r²SCAN gives cubic TaNi<sub>3</sub> (space group Fm-3m) a unit cell volume (Z = 4) of 195.5 Å³. PET-OMAD-S (machine-learned potential) predicts that monoclinic GaAl<sub>5</sub>As<sub>6</sub> (space group Cm) has a unit cell volume (Z = 2) of 548.9 Å³. r²SCAN gives CsHN2MoO9 (space group P21/c) a unit cell volume (Z = 4) of 899.6 Å³. r²SCAN predicts that monoclinic Ca<sub>2</sub>LaRhO<sub>6</sub> (space group P2<sub>1</sub>/c) has a volume of the conventional unit cell of 271.4 Å³ and a number of formula units Z of 2.